Ru4MoV5 [#123] | DFT (r2SCAN) | Curie temp. 299 K | mean-field estimate of the ordering temperature 369 K | θCW 369 K | spin wave (SW) bandwidth WSW 489 meV